intermetallic Zr3Rh2PtAl3 (P-62m)
functional: r2SCAN meta-GGA
energy above hull: 7 meV/atom
cohesive energy: 5.92 eV/atom
states at Fermi level: 0.47 per eV per atom
unenhanced Sommerfeld coefficient: 9.90 mJ/(mol K²)
density: 8.02 g/cm³
formation energy with spin-orbit coupling: -0.985 eV/atom

intermetallic La2CrAl3 (R-3m)
functional: r2SCAN meta-GGA
energy above hull: 29 meV/atom
cohesive energy: 4.08 eV/atom
states at Fermi level: 0.50 per eV per atom
unenhanced Sommerfeld coefficient: 7.14 mJ/(mol K²)
density: 5.05 g/cm³

amorphous Sb31Se56S13
functional: r2SCAN+rVV10
remark: a learned potential made the glass
vibrational entropy at 300 K: 5.20 k_B per atom
zero-point energy: 24.2 meV/atom

GeSbTeS glass (atomic ratio Ge:Sb:Te:S = 25:5:53:17)
functional: r2SCAN+rVV10
remark: a learned potential made the glass
vibrational entropy at 300 K: 5.26 k_B per atom
zero-point energy: 24.9 meV/atom

calcium bismuth iron oxide (CaBiFe2O6) (I4mm)
functional: r2SCAN+U
energy above hull: 90 meV/atom
states at Fermi level: 0.07 per eV per atom
unenhanced Sommerfeld coefficient: 1.7 mJ/(mol K²)
density: 6.43 g/cm³
formation energy with spin-orbit coupling: -1.767 eV/atom

titanium vanadium arsenide (TiVAs) (P4/nmm)
functional: PBEsol+DMFT
electronic heat capacity coefficient γ: 7.377 mJ/(mol K²)

strontium magnesium telluride (SrMgTe2) (R-3m)
functional: r2SCAN+rVV10
vibrational entropy (50 K): 26.4 J/(mol K)
vibrational entropy (100 K): 71.2 J/(mol K)
vibrational entropy (200 K): 132.0 J/(mol K)
vibrational entropy (298 K): 170.0 J/(mol K)
vibrational entropy (600 K): 238.8 J/(mol K)
vibrational entropy (1000 K): 289.6 J/(mol K)

intermetallic Cu7Ag (Cmmm)
functional: r2SCAN meta-GGA
energy above hull: 64 meV/atom
cohesive energy: 3.70 eV/atom
states at Fermi level: 0.28 per eV per atom
unenhanced Sommerfeld coefficient: 5.28 mJ/(mol K²)
density: 9.39 g/cm³

intermetallic IrNi6Au (P4/mmm), keeping the IrNi6Cu lattice
functional: PBEsol+DMFT
electronic heat capacity coefficient γ: 47.424 mJ/(mol K²)

calcium cobalt phosphide (CaCo3P2) (C2/m)
functional: r2SCAN meta-GGA
energy above hull: 64 meV/atom
cohesive energy: 4.49 eV/atom
states at Fermi level: 0.34 per eV per atom
unenhanced Sommerfeld coefficient: 4.86 mJ/(mol K²)
density: 5.67 g/cm³

calcium palladium sulfide (CaPd3S4) (Pm-3n)
functional: r2SCAN meta-GGA
energy above hull: 31 meV/atom
cohesive energy: 4.21 eV/atom
states at Fermi level: 0.04 per eV per atom
unenhanced Sommerfeld coefficient: 0.72 mJ/(mol K²)
density: 5.48 g/cm³

intermetallic Ni4GaSn (Pmc21)
functional: r2SCAN meta-GGA
energy above hull: 61 meV/atom
cohesive energy: 4.32 eV/atom
states at Fermi level: 0.34 per eV per atom
unenhanced Sommerfeld coefficient: 4.80 mJ/(mol K²)
density: 9.37 g/cm³
formation energy with spin-orbit coupling: -0.203 eV/atom